Compound & Space group & Method & Result \\
\hline
C$_{12}$H$_8$Br$_2$CuN$_2$O$_5$ & P$\bar{1}$ & r²SCAN+rVV10 & V$_{zz}$(Cu) 18.9 ×10²¹ V/m²; η$_Q$(Cu) 0.34; magnitude of the Cu quadrupole coupling constant 100 MHz; highest NQR transition frequency for Cu 51.2 MHz \\
Ni3 Pt1 S6 Tl2 & P$\bar{3}$m1 & r2SCAN meta-GGA & V$_{zz}$(Tl) -17.9 ×10²¹ V/m²; η$_Q$(Tl) 0.00; V$_{zz}$(Ni) -8.03 ×10²¹ V/m²; η$_Q$(Ni) 0.08; magnitude of the Ni quadrupole coupling constant 31.4 MHz; highest NQR transition frequency for Ni 15.7 MHz \\
Co1 Ni2 Ti3 & P$\bar{3}$m1 & r2SCAN meta-GGA & V$_{zz}$(Co) 0.26 ×10²¹ V/m²; η$_Q$(Co) 0.00; magnitude of the Co quadrupole coupling constant 2.68 MHz; highest NQR transition frequency for Co 0.575 MHz \\
Br1 Cl2 Np1 & Cc & r²SCAN+U & V$_{zz}$(Br) -9.23 ×10²¹ V/m²; η$_Q$(Br) 0.21; magnitude of the Br quadrupole coupling constant 68.9 MHz; highest NQR transition frequency for Br 34.7 MHz \\
Ca3Mg2Al7 & R-3m & r2SCAN meta-GGA & V$_{zz}$(Mg) -0.77 ×10²¹ V/m²; η$_Q$(Mg) 0.00; magnitude of the Mg quadrupole coupling constant 3.73 MHz; highest NQR transition frequency for Mg 1.12 MHz \\
TiV2As3 & Pmc21 & r2SCAN meta-GGA & V$_{zz}$(Ti) 1.77 ×10²¹ V/m²; η$_Q$(Ti) 0.62; magnitude of the Ti quadrupole coupling constant 10.6 MHz; highest NQR transition frequency for Ti 2.18 MHz \\
Nd2CoMnO6 & P21/c & r²SCAN+U & V$_{zz}$(Co) 10.6 ×10²¹ V/m²; η$_Q$(Co) 0.20; magnitude of the Co quadrupole coupling constant 108 MHz; highest NQR transition frequency for Co 23.0 MHz; V$_{zz}$(Mn) 0.60 ×10²¹ V/m²; η$_Q$(Mn) 0.61 \\
Cr1 Si1 V2 & Ama2 & r2SCAN meta-GGA & V$_{zz}$(Cr) 2.13 ×10²¹ V/m²; η$_Q$(Cr) 0.12; magnitude of the Cr quadrupole coupling constant 7.73 MHz; highest NQR transition frequency for Cr 3.87 MHz; V$_{zz}$(Si) 0.35 ×10²¹ V/m²; η$_Q$(Si) 0.45 \\
Li2BeI4 & I-42m & r²SCAN+rVV10 & V$_{zz}$(Li) 0.00 ×10²¹ V/m²; V$_{zz}$(Be) 0.023 ×10²¹ V/m²; η$_Q$(Be) 0.00; magnitude of the Be quadrupole coupling constant 0.030 MHz; highest NQR transition frequency for Be 0.015 MHz; V$_{zz}$(I) 28.4 ×10²¹ V/m² \\
Ag1 F5 In1 & Immm & r2SCAN meta-GGA & V$_{zz}$(Ag) 16.4 ×10²¹ V/m²; η$_Q$(Ag) 0.38; V$_{zz}$(In) -5.27 ×10²¹ V/m²; η$_Q$(In) 0.87; magnitude of the In quadrupole coupling constant 98.4 MHz; highest NQR transition frequency for In 15.4 MHz \\
Al2 Ga1 Pt4 Y1 & R$\bar{3}$m & r2SCAN meta-GGA & V$_{zz}$(Y) -0.52 ×10²¹ V/m²; η$_Q$(Y) 0.00; V$_{zz}$(Ga) 0.05 ×10²¹ V/m²; η$_Q$(Ga) 0.00; magnitude of the Ga quadrupole coupling constant 0.203 MHz; highest NQR transition frequency for Ga 0.102 MHz \\
Au2 Cs2 O1 Rb4 & I4/mmm & r2SCAN meta-GGA & V$_{zz}$(Cs) -8.35 ×10²¹ V/m²; η$_Q$(Cs) 0.00; magnitude of the Cs quadrupole coupling constant 0.693 MHz; highest NQR transition frequency for Cs 0.148 MHz; V$_{zz}$(Rb) -6.27 ×10²¹ V/m²; η$_Q$(Rb) 0.22 \\